| formula | symmetry | theory | result |
|---|---|---|---|
| In3P2As | P63mc | PET-OMat-S (machine-learned potential) | volume of the unit cell (Z = 2) 329.9 Å³ |
| Ba2SrInO | P4/mmm | DFT-PBEsol | cell volume 151.4 Å³; number of formula units Z 1 |
| Ba2SrPuO6 | P21/c | DFT (r2SCAN) | volume of the conventional unit cell (20 atoms) 343.0 Å³; volume per atom 17.15 Å³ |
| TiF3Cl | Pm-3m | DFT (r2SCAN) | unit cell volume 62.49 Å³; number of atoms in the cell 5 |
| Sn4PbGeS6 | C2/m | DFT (LDA) | unit cell volume (Z = 2) 544.9 Å³ |
| ScTe2 | Immm | DFT (r2SCAN) | cell volume V 329.9 Å³; number of formula units Z 4 |
| Li8InO6 | R-3 | DFT (r2SCAN) | unit cell volume (hexagonal axes) 402.3 Å³; number of atoms in the cell 45; volume per atom 8.940 Å³ |
| PbGa2Te4 | I-4 | r²SCAN+rVV10 | volume of the unit cell (Z = 2) 465.8 Å³ |
| Ta2Ni3PdAu2 | C222 | DFT (r2SCAN) | cell volume V 229.0 Å³; number of atoms in the cell 16 |
| Nb3Mo3Pt2 | R32 | SevenNet-0 (machine-learned potential) | volume of the unit cell (hexagonal axes, 24 atoms) 400.9 Å³ |
| hexagonal Ni2In | - | DFT-PBEsol | unit cell volume (Z = 2) 80.45 Å³; volume per atom 13.41 Å³ |
| PaNi3 | P63/mmc | DFT (r2SCAN) | cell volume V (Z = 2) 113.4 Å³ |
| NaMnF4 | P21/c | DFT (r2SCAN) | unit cell volume 154.9 Å³; number of formula units Z 2; volume per atom 12.91 Å³ |
| ordered Zn0.5Cd0.5S0.25Se0.25Te0.5 | Fmm2 | DFT (r2SCAN) | cell volume V (32 atoms) 886.2 Å³; volume per atom 27.69 Å³ |
| YScGaN3 | Imm2 | DFT-PBEsol | volume of the conventional unit cell (Z = 2) 141.5 Å³ |
| Sc5YN6 | P2/m | DFT-PBEsol | unit-cell volume (12 atoms) 140.1 Å³ |
| orthorhombic zinc germanium nitride | Pna21 | SevenNet-l3i5+D3(BJ) (machine-learned potential) | cell volume (Z = 4) 183.8 Å³ |
| Ba2Zn4AlGaGe2 | Amm2 | PET-MAD-S 1.6 (machine-learned potential) | cell volume V 434.4 Å³; number of formula units Z 2 |
| Ba2ZrSnO6 | Fm-3m | DFT (r2SCAN) | volume of the unit cell (Z = 4) 578.3 Å³ |
| YNbO4 (yttrium niobate) | Cmmm | DFT-PBE | unit-cell volume (12 atoms) 161.8 Å³ |
| Li2AlPTe | P4/mmm | DFT (r2SCAN) | volume of the unit cell 97.75 Å³; number of atoms in the cell 5 |
| NiAl6TiO12 | R-3 | DFT (r2SCAN) | unit cell volume (hexagonal axes, 120 atoms) 1068 Å³ |
| In2PAs | P1 | GFN1-xTB (tight binding) | volume of the unit cell 218.0 Å³; number of formula units Z 2 |
| CaFeOS | Cmcm | MACE-MPA-0 (machine-learned potential) | unit-cell volume (Z = 4) 270.7 Å³ |
| K3BiBr6 | R3 | r²SCAN+rVV10 | unit cell volume (hexagonal axes) 1131 Å³; number of formula units Z 3; volume per atom 37.71 Å³ |
| TaNbO5 | P21/m | DFT (r2SCAN) | cell volume V (Z = 2) 195.0 Å³ |
| LuAlHfO5 | Amm2 | optB88-vdW | volume of the conventional unit cell 427.7 Å³; number of formula units Z 4 |
| Sr2PbZrO6 | Fm-3m | DFT (r2SCAN) | cell volume V 587.6 Å³; number of atoms in the cell 40 |
| TaWSi3C5 | P3m1 | DFT (r2SCAN) | volume of the unit cell (Z = 1) 116.0 Å³ |
| Pt3ZrTeSe7 | P3m1 | r²SCAN+D3(BJ) | unit-cell volume 273.4 Å³; number of formula units Z 1 |
| 2H graphite (carbon) | - | HSEsol | conventional cell volume 37.56 Å³; number of atoms in the cell 4 |
| Si (silicon) | R-3m | DFT (r2SCAN) | volume of the unit cell (hexagonal axes) 124.7 Å³; number of atoms in the cell 9 |